Computed values

Q: What does r2SCAN give for LiRa4Sb3O12 in Im-3m, cubic?
A: The E above hull is 0.0 meV atom⁻¹, the cohesive energy per atom is 4.75 eV atom⁻¹, the mass density is 8.31 g/cm³ and the SOC-corrected formation energy is -2.283 eV atom⁻¹.

Q: What does r2SCAN+rVV10 shifted to the HSE06 gap give for Na2HgCl4 in Cmmm, orthorhombic?
A: The refractive index for 589 nm light polarised parallel to the a-axis is 1.79, the refractive index along the b axis at 589 nm is 1.81 and the refractive index along the c axis at 589 nm is 1.82.

Task: estimate the PBEsol result for ZnTe in P6_422, hexagonal (+1.2% biaxial strain in the (11-20) plane).
Answer: softest optical mode frequency at q = 0 (negative if unstable) 49.43 cm⁻¹

Task: estimate the r2SCAN+rVV10 with HSE06 band edges result for P-1 Mg2V2O7(001) on Fm-3m K2O(111).
Answer: VBM of Mg2V2O7 relative to K2O -2.92 eV and CBM of Mg2V2O7 relative to K2O -1.92 eV

Q: What does r2SCAN give for Nowotny–Juza LiMgAs?
A: The maximum Pockels coefficient r_max is 2.08 pm/V, the (n³r)_max is 36.9 pm/V, the largest n³r divided by the dielectric constant along the field is 3.27 pm/V and the refractive index is 2.61.

Task: estimate the r2SCAN with HSE06's shift result for Sb48Se52 glass (remark: a learned potential made the glass).
Answer: n (λ = 1550 nm) 3.684

Q: What does r2SCAN give for Sc4GaB3O12 in P-1, triclinic?
A: The softest optical mode frequency at q = 0 (negative if unstable) is -120.8 cm⁻¹, the relative permittivity εr (electronic contribution, averaged over directions) is 3.600 and the n_avg (long-wavelength limit, mean over directions) is 1.897.

Task: estimate the r2SCAN with HSE06's shift result for As15Ge10S6Se69 glass (remark: a learned potential made the glass).
Answer: n (λ = 1550 nm) 2.546

Task: estimate the HSE06 result for CuRhAl2 in P4/mmm, tetragonal.
Answer: volume per atom 13 Å3/atom

Q: What does PBEsol give for Fe3Cu in P6_3/mmc, hexagonal?
A: The DOS within ~0.2 eV of EF is 0.981 states/eV per atom, the spin polarisation of the electronic states near the Fermi level is -1.39 % and the maximum local spin moment is 1.620 μ_B.

Q: What does r2SCAN+rVV10 give for RbPdVS4 in I4/mcm?
A: The stiffness coefficient c11 is 32.6 GPa, the stiffness coefficient c12 is 6.9 GPa, the stiffness coefficient c13 is 7.6 GPa, the stiffness coefficient c33 is 94.8 GPa, the stiffness coefficient c44 is 4.0 GPa and the stiffness coefficient c66 is 5.6 GPa.

Q: What does G0W0 from r2SCAN, with spin-orbit coupling where it matters, at 300 K give for LiNbO3-type MgGeO3?
A: The hole DOS effective mass (G0W0) is 6.08 mₑ.